First-principles data

Formula; Space group; Method; Remark; Relative energy vs. the I4/mcm polymorph [meV/atom]
tetragonal FeGe2 (iron digermanide); #136; WC; doubtful: it includes the strain energy of another functional's geometry; 27.57